Simulation summary

formula & symmetry & case & method & remark & result \\
\hline
orthorhombic C3 Si1 & Pmma, #51 & - & SevenNet-l3i5 (machine-learned potential) & doubtful: it relaxed to a cell whose proportions differ from the given one's by over 8% & lowest optical phonon at the zone centre (negative if imaginary) 271.0 cm⁻¹ \\
orthorhombic Cd1 Hg3 Te5 Zn1 & Imm2, #44 & at 2 GPa & PET-MAD-S 1.6 (machine-learned potential) & - & lowest optical phonon at the zone centre (negative if imaginary) 17.99 cm⁻¹ \\
hexagonal Cu4 Pd1 Sr1 & P$\bar{6}$m2, #187 & - & DFT (PBEsol) & - & lowest optical phonon at the zone centre (negative if imaginary) 79.18 cm⁻¹ \\
trigonal Be6 O1 S5 & P31m, #157 & +1.6% biaxial strain in the (0001) plane, other dimensions held & r2SCAN meta-GGA & - & lowest optical phonon at the zone centre (negative if imaginary) 183.0 cm⁻¹; mean electronic relative permittivity 4.827; long-wavelength refractive index (mean over directions) 2.197; birefringence (extraordinary less ordinary index) 0.014 \\
tetragonal ordered Mg$_{0.75}$Zn$_{0.25}$Au & P4/mmm, #123 & - & DFT (PBEsol) & - & lowest optical phonon at the zone centre (negative if imaginary) 48.65 cm⁻¹; resistivity from phonons at 300 K (in the basal plane) 7.109 μΩ cm; resistivity from phonons at 300 K (along c) 9.444 μΩ cm; electron-phonon coupling constant λ 0.424; electrons' mean free path at 300 K 13.25 nm \\
monoclinic Ca1 Mg5 Se6 & C2/m, #12 & at 4 GPa & DFT (PBEsol) & - & lowest optical phonon at the zone centre (negative if imaginary) 105.8 cm⁻¹; mean electronic relative permittivity 6.605; long-wavelength refractive index (mean over directions) 2.570 \\
RuCo5 & P-62m & - & r2SCAN meta-GGA & doubtful & lowest optical phonon at the zone centre (negative if imaginary) -496.6 cm⁻¹ \\
Hg3ZnSe2Te2 & Amm2 & - & PET-OMAD-S (machine-learned potential) & - & lowest optical phonon at the zone centre (negative if imaginary) 11.93 cm⁻¹ \\
Te & P3121 & +1% uniaxial strain along [0001], other dimensions held & DFT (PBEsol) & doubtful: it relaxed to a cell whose proportions differ from the given one's by over 8% & lowest optical phonon at the zone centre (negative if imaginary) 80.56 cm⁻¹ \\
In3AlSb2As2 & R3m & +1.2% biaxial strain in the (0001) plane & r2SCAN meta-GGA & - & lowest optical phonon at the zone centre (negative if imaginary) 30.74 cm⁻¹ \\
AgCd2InS4 & I-42m & - & PET-OMat-S (machine-learned potential) & - & lowest optical phonon at the zone centre (negative if imaginary) 41.75 cm⁻¹ \\
tetragonal Cu2 Rh1 Ta1 & I4/mmm, #139 & - & DFT (PBEsol) & - & lowest optical phonon at the zone centre (negative if imaginary) 149.7 cm⁻¹; resistivity from phonons at 300 K (in the basal plane) 29.32 μΩ cm; resistivity from phonons at 300 K (along c) 76.45 μΩ cm; electron-phonon coupling constant λ 0.744; electrons' mean free path at 300 K 4.750 nm \\